DFT results

BEEF-vdW gives orthorhombic SnSe (Pnma, no. 62) a volume of the conventional unit cell (Z = 4) of 240.3 Å³ and a volume per atom of 30.04 Å³.
SCAN gives CuAu-type NaBi a volume of the conventional unit cell of 55.45 Å³ and a number of atoms in the cell of 2.
WC predicts that orthorhombic TiReB (Fmmm, no. 69) has a volume of the conventional unit cell of 278.2 Å³ and a number of formula units Z of 8.
r²SCAN gives NaCl-type PrN a volume of the conventional unit cell (Z = 4) of 142.0 Å³.
GGA-PBEsol gives hexagonal DyCd$_2$ (P6/mmm, no. 191) a volume of the conventional unit cell (3 atoms) of 70.72 Å³.
r²SCAN gives monoclinic SrSc$_4$O$_6$ (C2/m, no. 12) a volume of the conventional unit cell (44 atoms) of 528.4 Å³ and a volume per atom of 12.01 Å³.
r²SCAN gives rhombohedral YCdInO$_4$ (R3m, no. 160) a volume of the conventional unit cell (hexagonal axes, Z = 3) of 319.3 Å³ and a volume per atom of 15.20 Å³.
r²SCAN gives 1T-HfTe$_2$ (P$\bar{3}$m1, no. 164) a volume of the conventional unit cell (3 atoms) of 97.59 Å³.
SevenNet-l3i5 (machine-learned potential) predicts that GeZr2O6 (Cm) has a volume of the conventional unit cell (18 atoms) of 234.3 Å³.
r²SCAN predicts that tetragonal CaPd$_7$Bi$_2$ (I4/mmm, no. 139) has a volume of the conventional unit cell of 385.2 Å³ and a number of atoms in the cell of 20.
MACE-MPA-0 (machine-learned potential) predicts that tetragonal CrIr$_4$ (I4/m, no. 87) has a volume of the conventional unit cell of 140.7 Å³, a number of atoms in the cell of 10 and a volume per atom of 14.07 Å³.
r²SCAN predicts that rhombohedral Fe$_7$PtSe$_{16}$ (R$\bar{3}$, no. 148) has a volume of the conventional unit cell (hexagonal axes) of 1180 Å³ and a number of formula units Z of 3.
r²SCAN gives tetragonal Pb$_2$Lu$_2$O$_5$ (P$\bar{4}$m2, no. 115) a volume of the conventional unit cell of 156.5 Å³ and a number of atoms in the cell of 9.
HSE predicts that orthorhombic ZrTiVN$_4$ (Cmc2$_1$, no. 36) has a volume of the conventional unit cell of 278.7 Å³ and a number of formula units Z of 4.
r²SCAN gives orthorhombic Sc$_4$AsP$_2$Te (Cmmm, no. 65) a volume of the conventional unit cell of 333.0 Å³ and a number of formula units Z of 2.
GGA-PBEsol predicts that tetragonal Au$_2$Pd (I4/mmm, no. 139) has a volume of the conventional unit cell of 97.59 Å³, a number of atoms in the cell of 6 and a volume per atom of 16.26 Å³.
MACE-MPA-0 (machine-learned potential) predicts that hexagonal ScHfC$_2$ (P6$_3$/mmc, no. 194) has a volume of the conventional unit cell of 102.6 Å³, a number of atoms in the cell of 8 and a volume per atom of 12.82 Å³.
GGA-PBEsol predicts that tetragonal VAu$_6$Cu (P4/mmm, no. 123) has a volume of the conventional unit cell (Z = 1) of 131.0 Å³.
MS2 predicts that rock-salt HfN has a volume of the conventional unit cell (Z = 4) of 90.90 Å³.
r2SCAN+SOC gives hexagonal HgScAu (P$\bar{6}$2m, no. 189) a volume of the conventional unit cell (Z = 3) of 177.8 Å³ and a volume per atom of 19.75 Å³.
PET-OMAD-S (machine-learned potential) predicts that hexagonal delafossite CuYO$_2$ has a volume of the conventional unit cell (Z = 2) of 120.4 Å³ and a volume per atom of 15.05 Å³.
PBEsol+D3(BJ) gives monoclinic MgZnGeSe$_2$S$_2$ (C2, no. 5) a volume of the conventional unit cell (Z = 2) of 304.2 Å³.
BEEF-vdW predicts that trigonal Re$_2$Pd$_2$Ag (P$\bar{3}$m1, no. 164) has a volume of the conventional unit cell (5 atoms) of 78.85 Å³ and a volume per atom of 15.77 Å³.
r2SCAN+U+rVV10 gives tetragonal CsCrBrCl$_2$ (P4/mbm, no. 127) a volume of the conventional unit cell (10 atoms) of 274.7 Å³ and a volume per atom of 27.47 Å³.